Simulation summary

crystal  space group  functional  r2SCAN band gap without spin-orbit coupling [eV]
AgAs$_{2}$Br  P3m1, #156  r²SCAN  0.71
C$_{14}$H$_{12}$Cl$_{2}$OS  P1, #1  r²SCAN  3.67
Cs2Mg2Te3  C2/m  r²SCAN  2.28
LiSbSiO5  C2/c  r²SCAN  3.70